DFT results

Compound & Symmetry & Method & Result \\
\hline
Al$_{10}$MoW & P312 & DFT (PBE) & cell volume (12 atoms) 185.6 Å³ \\
La$_3$Ni & Pnma & revPBE & cell volume (16 atoms) 501.8 Å³ \\
Bi$_3$Ga$_5$PSb & R3m & N12 & cell volume (hexagonal axes) 868.6 Å³; number of atoms in the cell 30; volume per atom 28.95 Å³ \\
Al$_2$IrMn$_2$PtRh$_2$ & I$\bar{4}$ & r²SCAN+rVV10 & cell volume 438.6 Å³; number of formula units Z 4; volume per atom 13.71 Å³ \\
AuCuSe$_2$Te$_2$ & P2/c & r²SCAN+rVV10 & cell volume (12 atoms) 289.4 Å³ \\
γ-MoC & P-6m2 & RPBE & cell volume 21.02 Å³; number of atoms in the cell 2; volume per atom 10.51 Å³ \\
HfInNSc & P6$_3$mc & DFT (PBEsol) & cell volume 132.3 Å³; number of formula units Z 2 \\
GeS$_4$Si & I$\bar{4}$ & r²SCAN+rVV10 & cell volume 270.1 Å³; number of formula units Z 2; volume per atom 22.51 Å³ \\